DFT results

We ran r2SCAN+rVV10 on orthorhombic SrPoO3 [No. 62] and found that its volume of the unit cell is 312.8 Å³ and its number of formula units Z is 4.